Computed values

At the r²SCAN+rVV10 level, La2Ac3N4 (P-3m1) shows a cell volume of 201.6 Å³, a number of atoms in the cell of 9 and a volume per atom of 22.40 Å³.

At the DFT (r2SCAN) level, BaGa$_{4}$O$_{7}$ (P6$_{3}$/m) shows a cell volume of 306.4 Å³, a number of atoms in the cell of 24 and a volume per atom of 12.77 Å³.

At the DFT-PBE level, Pb3SnTe4 (P4/mmm) shows a cell volume of 278.5 Å³, a number of formula units Z of 1 and a volume per atom of 34.82 Å³.

According to PBE+D3(BJ), WCrO6 (Pm) has a cell volume of 119.6 Å³, a number of formula units Z of 1 and a volume per atom of 14.95 Å³.

At the r²SCAN+U level, Pb$_{3}$VO$_{5}$ (Cmcm) shows a cell volume (36 atoms) of 617.4 Å³ and a volume per atom of 17.15 Å³.

At the DFT-PBEsol level, CaMg2Sb2 (P-3m1) shows a cell volume of 139.3 Å³ and a number of formula units Z of 1.

At the r²SCAN+rVV10 level, Mn$_{3}$SiBi$_{2}$ (P$\bar{6}$m2) shows a cell volume (6 atoms) of 128.4 Å³ and a volume per atom of 21.40 Å³.

At the r²SCAN+rVV10 level, Li$_{2}$AgSb (Fm$\bar{3}$m) shows a cell volume (Z = 4) of 276.2 Å³.